[DFT-r2SCAN] ordered Cs₀.₇₅Na₀.₂₅Ge [Cmcm]: energy of formation = -0.3 eV per atom
[r²SCAN+rVV10 shifted to the HSE06 gap] CsPbErCl6 [P312]: refractive index at 589 nm (across c) = 1.76, refractive index at 589 nm (along c) = 1.72
[PBEsol+DMFT] IrRh [R-3m]: largest lasting moment of a d shell in the paramagnet = 0.105 μB, largest instantaneous moment of a d shell = 1.294 μB, mass enhancement of the quasiparticles = 1.101
[r²SCAN+rVV10] YInTeS [R3m] (remark: without LO-TO splitting): top optical phonon = 231 cm⁻¹
[r²SCAN+rVV10] Ca₂ZnBiAs [P2₁/m] (remark: without LO-TO splitting): top optical phonon = 278 cm⁻¹
[DFT-PBEsol] Mg₂HfGe₃O₁₀ [Cm]: static permittivity = 12
[GW (G0W0@r²SCAN)] LiZnSO4F [C2/c]: calculated smallest direct gap = 7.899 eV
[r²SCAN+rVV10] BaIn₂Te₄ [Cccm], temperature: 300: lattice thermal conductivity in its best direction at 300 K by the Boltzmann equation in r2SCAN = 2.00 W/(m K), mean lattice thermal conductivity with one isotope of each element at 300 K by the Boltzmann equation in r2SCAN = 1.47 W/(m K), share of the heat-carrying phonons' scattering that is by four-phonon collisions at 300 K by the Boltzmann equation in r2SCAN = 9.0 %, free path beyond which half of the heat is carried at 300 K by the Boltzmann equation in r2SCAN = 29.3 nm, lattice thermal conductivity along a at 300 K by the Boltzmann equation in r2SCAN = 2.00 W/(m K), lattice thermal conductivity along b at 300 K by the Boltzmann equation in r2SCAN = 1.23 W/(m K)
[r²SCAN+rVV10] C₁₅H₉BrN₆O₈ [P1̄]: nearest neighbours (C–H) = 1.08 Å, nearest neighbours (O–N) = 1.22 Å, nearest neighbours (C–N) = 1.33 Å, nearest neighbours (C–C) = 1.35 Å, nearest neighbours (H–Br) = 2.62 Å
[DFT-r2SCAN] Sr₂Mg₃Pd₂ [C2/m]: superconducting temperature at other mu star (0.10) = 0.00 K, superconducting temperature at other mu star (0.16) = 0.00 K
[DFT-r2SCAN] NbCoP [Pnma]: field gradient Vzz (Nb) = 3.51 ×10²¹ V/m², field gradient's asymmetry (Nb) = 0.99, quadrupole coupling size (Nb) = 27.2 MHz, highest NQR line (Nb) = 4.15 MHz, field gradient Vzz (Co) = 1.54 ×10²¹ V/m², field gradient's asymmetry (Co) = 0.90
[r²SCAN with HSE06 band edges] Ag₂VO₂(AsO₄) [P1̄], point defect Vac_V, defect formation energy minimized over growth conditions: formation energy with Fermi level at valence band top (charge -1) = 5.63 eV, formation energy with Fermi level at valence band top (charge -3) = 9.63 eV, formation energy with Fermi level at valence band top (charge -4) = 11.67 eV
[r²SCAN+U] Sr₂Mo₂O₅N [Pmmm]: largest spin moment within a sphere = 0.97 μB
[r²SCAN+rVV10] Y₅Ir₂Te₂ [Cmce]: states at the Fermi level = 0.46 per eV per atom
[DFT-HSE06] PbHfS3 [R-3c]: density = 6.913 g/cm³, mean distance to the nearest neighbour = 2.586 Å, lattice constant a = 6.979 Å, lattice constant c = 16.47 Å, shortest distance from Pb to another atom = 2.879 Å [experiment: PbHfS3 (orthorhombic, Pnma): density = 6.84 g/cm³ (X-ray density)]
[DFT-PBEsol] ZrSi₂CGe₂ [Imm2], ε_biax = +3% in the (100) plane: volume = 19 Å³ per atom
[HSE06 with r²SCAN's spin-orbit shift] bilayer with PtS₂ on top of MoTeSe: calculated lower sheet's gap = 1.592 eV, calculated upper sheet's gap = 2.621 eV
[DFT-r2SCAN] Cr2Ni5Rh2 [C2/m]: bulk modulus = 199 GPa
[DFT-r2SCAN] BaNbO₂N [P4mm] (remark: signs depend on the cell's orientation): ions' part of the Pockels coefficient (r51) = -15.9 pm/V, ions' part of the Pockels coefficient (r13) = -4.29 pm/V, ions' part of the Pockels coefficient (r33) = -3.07 pm/V
[SevenNet-l3i5 (machine-learned potential)] ordered Cs₀.₇₅Rb₀.₂₅O₂ [C2] (remark: doubtful: it relaxed to a cell whose proportions differ from the given one's by over 8%): volume = 24 Å³ per atom
[DFT (LDA)] A15 Cr₃Si, ε_biax = -3.6% in the (110) plane: calculated band gap = 0.0 eV [experiment: unstrained Cr3Si (A15, Pm-3n): band gap = 0 eV (metallic, no gap)]
[DFT-r2SCAN] Gd₃ONSe₂ [C2/m]: mean Bader charge (Gd) = 1.93 e, mean Bader charge (O) = -1.38 e, mean Bader charge (N) = -1.75 e, mean Bader charge (Se) = -1.34 e
[DFT-r2SCAN] CdGaAsSe [R3m], in the CdInAsSe lattice: mean distance to the nearest neighbour = 2.590 Å, mean distance from the Ga site to its 4 nearest neighbours = 2.587 Å
[r²SCAN with HSE06 band edges] CuAu-ordered GaAlAs2 [P-4m2], As on Al's site, in the growth that favours it most: formation energy with Fermi level in mid gap = 1.48 eV
[r²SCAN+rVV10] PbO [P63mc], sheet, 2 layers: cleavage energy = 0.3 J/m²
[r²SCAN+rVV10 with HSE06 band edges] zinc-blende InP [F-43m], interstitial N: transition level above valence band (+1/0) = 0.64 eV, transition level below conduction band (+1/0) = 0.78 eV
[r²SCAN + SOC] RhPd₆Pt₅ [Immm]: spin magnetisation = 0.36 T
[DFT-r2SCAN] SnGe₇Se₇Te [Pmm2], point defect Sn_Ge⁰ (site 4 of 5), 32-atom simulation cell, with respect to the elemental phases: defect formation energy = -0.2 eV
[DFT-r2SCAN] SrMg₂V₂O₈ [I4₁cd]: bulk over shear modulus = 1.76, longitudinal sound speed = 6.43 km/s, transverse sound speed = 3.65 km/s, mean sound speed = 4.06 km/s, Debye temperature = 526 K, minimum lattice thermal conductivity = 1.4 W/(m K)
[DFT-HSE06] BeSeO₃·H₂O [P2₁2₁2₁], point defect V_O, position 4a, x/a = 0.23, y/b = 0.42, z/c = 0.14 (remark: further charges may be stable): transition level above valence band (+2/0) = 2.64 eV, transition level below conduction band (+2/0) = 3.93 eV
[DFT-r2SCAN] La10In3Te3 [P-62m]: log moment slope with log volume = 1.23, hydrostatic bulk modulus = 47.2 GPa
[r²SCAN with HSE06 band edges] RhSn2 on diamond(110) (remark: this method failed its lab check): electron barrier = 4.07 eV, hole barrier = 1.23 eV